According to GGA-PBEsol, Ir3Pb7 in Im-3m (on the lattice of Ir3Sn7) has a reflectance at 589 nm of 54.46 %, a refractive index at 589 nm of 4.522, an extinction coefficient at 589 nm of 3.038, a refractive index at 193 nm of 1.160 and an extinction coefficient at 193 nm of 2.646.